Simulation summary

compound; space group; case; functional; remark; electronic heat capacity coefficient [mJ/(mol K²)]
AuNi₂Pd₉; P4/mmm; at 12 GPa; PBEsol+DMFT; -; 53.35
RuV₇; I4/mmm; -; PBEsol+DMFT; -; 27.736
GaAlNi₂Pd₂Pt₂; Pmmm; 1 + 1 superlattice; PBEsol+DMFT; -; 41.152
Al₆AgIn₅Ti₄; Fmmm; -; PBEsol+DMFT; -; 21.20
NiHfSi₂; Pmn2₁; -; PBEsol+DMFT; -; 2.928
Fe2Ru9Cu; P4/mmm; +0.75% biaxial strain in the (001) plane; PBEsol+DMFT; -; 50.05
NiFe₂B; Pnma; -; PBEsol+DMFT; -; 39.160
Ni₅S; P1̄; on the lattice of Pd5S; PBEsol+DMFT; doubtful: the cells may differ in a second way, such as a distortion that only some of them made, so their differences needn't come from the stated change; 89.10
Ti₄O₅; I4/m; -2% biaxial strain in the (001) plane; PBEsol+DMFT; -; 11.907
MgNi2Si2; I4/mmm; -; PBEsol+DMFT; -; 5.995
Zn₃CrZr₄(110) slab; P4/mmm; 6.9 Å film; PBEsol+DMFT; -; 39.104
Ti2Ag; Cmmm; -; PBEsol+DMFT; -; 18.738
CoFe7B4; Amm2; -; PBEsol+DMFT; -; 141.5
CuYO₃; Pm3̄m; on the lattice of LaCuO3; PBEsol+DMFT; -; 3.360
FeCo3Sn8; P422; -; PBEsol+DMFT; -; 25.48
Al₄CuCo₂(101) slab; I4/mmm; 11.0 Å film; PBEsol+DMFT; -; 39.718